First-principles data

Task: estimate the DFT (PBEsol) result for Y3ScS4 (space group Pm-3m).
Answer: cell volume 157.2 Å³, number of formula units Z 1 and volume per atom 19.65 Å³